First-principles data

hybrid DFT (HSE06) gives trigonal TiV₂Si₂C₅ (space group #156) a cell volume V of 111.4 Å³ and a number of atoms in the cell of 10.